DFT results

tetragonal LaCr2C2 [I4/mmm, no. 139] by DFT-r2SCAN → DOS at the Fermi level 0.41 per eV per atom
monoclinic PdSnSb [P2_1/c, no. 14], 119Sn Mössbauer parameters by DFT-r2SCAN → Sn isomer shift relative to CaSnO3 or SnO2 2.29 mm/s, nuclear quadrupole splitting of Sn -1.56 mm/s, electric field gradient V_zz at Sn 16.6 ×10²¹ V/m², quadrupole asymmetry parameter for tin 0.92
C9H13NO3S2 [Pmn21] by DFT-HSE06 → calculated E_g (direct) 4.55 eV, calculated E_g (with SOC) 4.55 eV
tetragonal Co8NiSi4B2 [I-42m, no. 121] by DFT-r2SCAN → bulk resistivity times mean free path along the axis where the product is largest 35.4 ×10⁻¹⁶ Ω m², current spin polarization 61 %
orthorhombic Bi2Al4O9 [Pbam, no. 55], native bismuth interstitial by r2SCAN with HSE06 band edges (remark: further charges may be stable) → E(+3/+2) - E_VBM 2.35 eV, E_CBM - E(+3/+2) 1.74 eV, E(+2/+1) - E_VBM 2.78 eV, E_CBM - E(+2/+1) 1.32 eV
monoclinic LaPdAlGa [C2/m, no. 12], 2/2 SL by DFT-PBEsol → density of states within about 0.4 eV of the Fermi energy 0.710 states/eV per atom
tetragonal La2Ni4ZnGe3 [P-4m2, no. 115] by DFT-r2SCAN → lanthanum 5d occupation number per atom 2.3, La 5d-band center vs. E_F (occupied states) -2.73 eV, lanthanum 4f occupation number per atom 0.2, La 4f-band center vs. E_F (occupied states) -1.82 eV, nickel 3d occupation number per atom 8.9, Ni 3d-band center vs. E_F (occupied states) -1.88 eV
(321) cubic Gd4As3 surface [I-43d, no. 220] by r2SCAN+rVV10 → surface energy per unit area 1.25 J/m^2
KFe2Ge4O11(OH) [C2/m] by r2SCAN+U → E_f -1.82 eV atom⁻¹
rhombohedral PbZrO3 [R-3c, no. 167], under +3% shear between [1-100] and [0001] by DFT-PBEsol → calculated direct gap E_g,dir 2.439 eV
orthorhombic FeAlN2 [Pna2_1, no. 33] by DFT-r2SCAN → highest magnetic moment on any atom 3.42 Bohr magnetons, spontaneous magnetization 0.00 T, energy change from FM to the most stable non-FM ordering -492 meV per magnetic atom
cubic RuCuAl2 [Fm-3m, no. 225] by PET-OMAD-S (machine-learned potential) → Voigt–Reuss–Hill shear modulus 34.71 GPa, Young's modulus E in the Hill approximation 97.24 GPa, c11 166.8 GPa, c12 161.3 GPa, c44 102.9 GPa, Voigt-Reuss-Hill Poisson ratio ν_VRH 0.401
tetragonal Pt3Si [P4/mbm, no. 127] by DFT-r2SCAN → C11 293 GPa, C12 200 GPa, C13 196 GPa, C33 388 GPa, C44 88.6 GPa, C66 87.5 GPa
Y3Sb2S [Immm] by r2SCAN+rVV10 → absolute value of the nuclear quadrupole coupling constant of sulfur 2.41 MHz, S NQR frequency ν_NQR (highest line) 1.20 MHz
BaIr3Si2 [P6/mmm] by DFT-r2SCAN → CIELAB lightness 81, a* -2, b* 6, CIELAB chroma 6
CaRhCu [Imma] by DFT-r2SCAN → theoretical density 6.74 g/cc, signed distance to the hull of all other phases (positive above) -20 meV/atom, cohesion energy 4.16 eV atom⁻¹, Fermi-level density of states 0.64 per eV per atom
trigonal LaIrSbO6 [P312, no. 149] by DFT (LDA) (remark: doubtful: it includes the strain energy of another functional's geometry) → E_f -2.11 eV atom⁻¹
cubic Ca6SnO8 [Fm-3m, no. 225], native tin interstitial by DD-RSH-CAM → E(+4/+2) - E_VBM 3.12 eV, E_CBM - E(+4/+2) 3.42 eV, E(+2/0) - E_VBM 5.29 eV, E_CBM - E(+2/0) 1.25 eV, E(0/−1) - E_VBM 5.93 eV, E_CBM - E(0/−1) 0.60 eV
YBi2O4I [P4/mmm] by DFT-r2SCAN → root-mean-square displacement of iodine along the c axis at 298 K 0.131 angstrom, u_rms of I perpendicular to c at 298 K 0.107 angstrom
monoclinic Nb2RhTe4 [C2/m, no. 12] by DFT-r2SCAN → modulus of rigidity 43.5 GPa, modulus of elasticity 111 GPa, Poisson ratio 0.28, theoretical density 8.13 g/cc, bulk modulus 83.3 GPa, universal anisotropy index A^U 0.33
monoclinic C13H17BrN2O [P2_1, no. 4] by r2SCAN+rVV10 → calculated E_g (direct) 3.96 eV
NaAlH4 [I41/a], at 300 K by DFT-r2SCAN → frequency ω at which the normalized cumulative κ_L of 100 nm grains reaches 50% 100 cm⁻¹, frequency ω at which the normalized cumulative κ_L of 100 nm grains reaches 90% 432 cm⁻¹
monoclinic AgGeSiP3 [Cm, no. 8], mobile holes (h⁺) by HSE06 with spin–orbit coupling → (PF/τ)_max (300 K) 7.0 ×10¹⁰ W/(m K² s), (PF/τ)_max (600 K) 20 ×10¹⁰ W/(m K² s), (PF/τ)_max (900 K) 32 ×10¹⁰ W/(m K² s)
monoclinic PuS2Cl2 [C2/m, no. 12] by r2SCAN+rVV10 → E_hull 51 meV/atom, cohesion energy 4.16 eV atom⁻¹, theoretical density 4.77 g/cc, E_form (SOC) -1.670 eV atom⁻¹